Simulation summary

## LiSrP in No. 194
r²SCANh results
unit cell volume: 132.9 Å³
number of atoms in the cell: 6

## Mg2Si5O12 in No. 21
r2SCAN results
unit cell volume: 525.9 Å³
number of atoms in the cell: 38

## Nb2O5 (niobium pentoxide) in No. 59
PBE results
unit cell volume: 203.5 Å³
number of formula units Z: 2

## CoAl6Si2 in No. 189
r2SCAN results
unit cell volume (9 atoms): 136.0 Å³

## LaHgAsO in No. 129
PBE results
unit cell volume: 169.4 Å³
number of atoms in the cell: 8
volume per atom: 21.18 Å³

## Co4Hf4Si7 in No. 139
PBE results
unit cell volume (60 atoms): 833.4 Å³

## Ag3InBi2O6 in No. 12
PBEsol results
unit cell volume (24 atoms): 404.9 Å³

## GaB2NP2 in No. 156
AM05 results
unit cell volume: 71.09 Å³
number of formula units Z: 1

## Ta3Mn3Sb2 in Pmm2
SevenNet-l3i5 (machine-learned potential) results
unit cell volume (Z = 1): 135.0 Å³

## alpha-diplatinum silicide
optB88-vdW results
unit cell volume: 95.61 Å³
number of atoms in the cell: 6
volume per atom: 15.93 Å³

## titanite-type CaGe2O5 in No. 15
r2SCAN results
unit cell volume (32 atoms): 364.8 Å³

## NaEuGdH6 in No. 143
r2SCAN results
unit cell volume: 110.2 Å³
number of formula units Z: 1
volume per atom: 12.24 Å³

## Au4CuAgSn6 in No. 156
PET-MAD-S 1.6 (machine-learned potential) results
unit cell volume: 267.2 Å³
number of formula units Z: 1

## LaBi5O9 in No. 8
r²SCAN+rVV10 results
unit cell volume (Z = 2): 492.0 Å³

## Ta3In in No. 223
MS-PBEl results
unit cell volume: 147.1 Å³
number of formula units Z: 2

## Ba2GdInSe5 in No. 36
r2SCAN results
unit cell volume (36 atoms): 1102 Å³
volume per atom: 30.62 Å³

## K2PtCl4 (potassium tetrachloroplatinate) in No. 123
PET-OMAD-S (machine-learned potential) results
unit cell volume (Z = 1): 199.5 Å³

## Sc8Sn4TeSe3 in No. 166
PET-OMat-S (machine-learned potential) results
unit cell volume (hexagonal axes): 1142 Å³
number of formula units Z: 3
volume per atom: 23.80 Å³

## Cd2ZnSe3 in No. 9
r2SCAN results
unit cell volume (24 atoms): 639.0 Å³

## B5N3PAs in No. 44
r2SCAN results
unit cell volume: 166.5 Å³
number of formula units Z: 2
volume per atom: 8.325 Å³

## CaSn2Sb2 in R-3m
r²SCAN+rVV10 results
unit cell volume (hexagonal axes): 455.9 Å³
number of atoms in the cell: 15

## MoOsB4 in No. 187
r2SCAN results
unit cell volume: 55.26 Å³
number of atoms in the cell: 6
volume per atom: 9.210 Å³

## Cd2CoFeO6 in No. 14
r²SCAN+U results
unit cell volume: 210.4 Å³
number of formula units Z: 2

## TaWSe4 in No. 187
rev-vdW-DF2 results
unit cell volume: 128.0 Å³
number of atoms in the cell: 6
volume per atom: 21.33 Å³